Simulation summary

[DFT-HSE06] TiAuS2 in No. 194: theoretical band gap = 0.4 eV
[r²SCAN+rVV10 with HSE06 band edges] P4/mbm YB4(100)/I-42d AgInS2(101) contact (remark: this method failed a lab check: a barrier's change between two metals on one substrate): electron barrier = 0.05 eV, hole barrier = 1.41 eV